DFT results

## Mg2VO3 (space group Immm), temperature: 300, grain: 20
Boltzmann equation in the hybrid HSE06 results
mean ratio of phonon linewidth to phonon frequency at 300 K from the Boltzmann equation with HSE06 force constants: 0.70 %
coherence fraction κC/κL at 300 K (HSE06, BTE): 0.88 %